Calculated properties

| Compound | Space group | System | Functional | Remark | Result |
|---|---|---|---|---|---|
| HfNi₈ | I4/mmm, no. 139 | - | r²SCAN | - | elastic tensor component C11 347 GPa; elastic tensor component C12 102 GPa; elastic tensor component C13 166 GPa; elastic tensor component C33 288 GPa; elastic tensor component C44 126 GPa; elastic tensor component C66 55.3 GPa |
| YClBr₂ | C2/m, no. 12 | - | TASK | doubtful | CBM effective mass 1.95 m0 |
| BaSrGeO₄ | P2₁2₁2₁, no. 19 | p-type conduction | HSE06 + SOC | The holes are so heavy that they may hop rather than move in bands, which the calculation assumes | peak τ-scaled power factor σS²/τ at 300 K 12 ×10¹⁰ W/(m K² s); peak τ-scaled power factor σS²/τ at 600 K 18 ×10¹⁰ W/(m K² s); peak τ-scaled power factor σS²/τ at 900 K 21 ×10¹⁰ W/(m K² s) |
| LiBaScSe₃ | Cmcm, no. 63 | - | r²SCAN | - | average QTAIM charge of Li 0.86 e; average QTAIM charge of Ba 1.47 e; average QTAIM charge of Sc 1.82 e; average QTAIM charge of Se -1.38 e |